DFT results

[RPA@r2SCAN] CsBiS₂ in R3m, #160 (remark: doubtful: it includes the strain energy of another functional's geometry): heat of formation = -0.96 eV per atom
[r2SCAN+rVV10 with HSE06 band edges] Zn₄TeSe₃ in R3m, #160, point defect V_Te: no-phonon line energy for hole trapping by the defect in charge state -2 = 1.15 eV, relaxation energy E_rel (hole capture, initial charge -2) = 0.34 eV, average phonon energy for hole capture in charge state -2 = 22 meV, lower limit on the Huang–Rhys factor for hole capture by a center of charge -2 = 15.0, ΔEb (classical, nonradiative hole capture, q = -2) = 0.49 eV, PL band maximum ħω_max for radiative capture of a VBM hole in charge state -2 = 0.82 eV